First-principles data

DFT (r2SCAN) predicts that Rh3IrGa4 (P4/mmm) has a Rh-4d N(E_F) per eV per Rh atom of 0.55, an Ir-5d N(E_F) per eV per Ir atom of 0.36, a Ga-4s N(E_F) per eV per Ga atom of 0.060 and a Ga-4p N(E_F) per eV per Ga atom of 0.15.
DFT (r2SCAN) predicts that LiIrSb (P4/nmm) has an Ir-5d N(E_F) per eV per Ir atom of 0.50, a Sb-5s N(E_F) per eV per Sb atom of 0.031 and a Sb-5p N(E_F) per eV per Sb atom of 0.58.
DFT (r2SCAN) predicts that Pt5B2 (C2/c) has a Pt-5d N(E_F) per eV per Pt atom of 0.34 and a B-2p N(E_F) per eV per B atom of 0.18.
r²SCAN+rVV10 gives Mn2RuTe6 (P-31m) a Mn-3d N(E_F) per eV per Mn atom of 0.22, a Ru-4d N(E_F) per eV per Ru atom of 1.08, a Te-5s N(E_F) per eV per Te atom of 0.009 and a Te-5p N(E_F) per eV per Te atom of 0.53.
DFT (r2SCAN) gives MgAuZn2 (Cmcm) an Au-5d N(E_F) per eV per Au atom of 0.040 and a Zn-3d N(E_F) per eV per Zn atom of 0.005.
DFT (r2SCAN) predicts that Ag3CrS4 (Pmn21) has an Ag-4d N(E_F) per eV per Ag atom of 0.18, a Cr-3d N(E_F) per eV per Cr atom of 1.01 and a S-3p N(E_F) per eV per S atom of 0.45.
DFT (r2SCAN) predicts that La2Fe3Sn5 (C2/m) has a La-5d N(E_F) per eV per La atom of 0.40, a La-4f N(E_F) per eV per La atom of 0.081, a Fe-3d N(E_F) per eV per Fe atom of 0.67, a Sn-5s N(E_F) per eV per Sn atom of 0.029 and a Sn-5p N(E_F) per eV per Sn atom of 0.17.
r²SCAN+rVV10 predicts that Ba2SrAlO (P4/mmm) has a Ba-5d N(E_F) per eV per Ba atom of 0.33, a Sr-4d N(E_F) per eV per Sr atom of 0.25, an Al-3p N(E_F) per eV per Al atom of 0.72 and an O-2p N(E_F) per eV per O atom of 0.003.